DFT results

Task: estimate the MACE-MPA-0 (machine-learned potential) result for Sn3Ge8Pb (P3m1).
Answer: lowest optical phonon at the zone centre (negative if imaginary) 27.22 cm⁻¹

Q: What does r2SCAN+rVV10 with HSE06 band edges give for a cadmium-on-zinc antisite defect in ordered Cd0.5Zn0.5Se (P-4m2) (growth conditions giving the lowest defect formation energy)?
A: The formation energy with Fermi level at valence band top (charge 0) is 0.00 eV.

Q: What does r2SCAN give for PdCuAgO2 (P-1)?
A: The volume is 13 Å³ per atom.

Q: What does r2SCAN give for a random alloy of SrxNi1−xO (x = 0.938) (Fm-3m)?
A: The mean sizes of spin moments in atomic spheres (Ni) is 1.51 μB.

Q: What does r2SCAN, for the best-conducting or the mean polarisation give for HgSbAs (R3m)?
A: The photon energy at which transitions between bands give an ε2 of 1 for the best-conducting or the mean polarisation is 0.86 eV and the energy of the lowest plasmon for the best-conducting or the mean polarisation is 0.54 eV.

Q: What does r2SCAN + spin-orbit coupling give for electrons in BaReH9 (P63/mmc)?
A: The Seebeck coefficient at 600 K (doping 1e+18 per cm³) is -644 μV/K, the Seebeck coefficient at 600 K (doping 1e+19 per cm³) is -446 μV/K, the Seebeck coefficient at 600 K (doping 1e+20 per cm³) is -255 μV/K and the Seebeck coefficient at 600 K (doping 1e+21 per cm³) is -111 μV/K.

Task: estimate the r2SCAN+U result for NpSr2Cs2O6 (C2/m).
Answer: energy above hull 22 meV/atom and density 5.46 g/cm³

Q: What does r2SCAN give for MoTa2Si2 (P4/mbm)?
A: The nearest neighbours (Si–Si) is 2.41 Å, the nearest neighbours (Mo–Si) is 2.57 Å and the nearest neighbours (Ta–Si) is 2.57 Å.

Task: estimate the r2SCAN result for ordered Sr0.5Ca0.5Ag (Amm2).
Answer: elastic constant (C44) 15.7 GPa, elastic constant (C55) 20.3 GPa and elastic constant (C66) 19.4 GPa

Task: estimate the HSE06 result for Hg·NH3 (Aem2).
Answer: theoretical band gap with spin-orbit coupling 0.00 eV

Q: What does r2SCAN give for SrAu2Ga3 (C2/m)?
A: The mean Bader basin volume (Sr) is 19.4 Å³, the mean Bader basin volume (Au) is 27.1 Å³ and the mean Bader basin volume (Ga) is 18.3 Å³.

Task: estimate the r2SCAN+rVV10 result for Cu4LiB10C10N10I5 (P1).
Answer: formation energy -0.8 eV per atom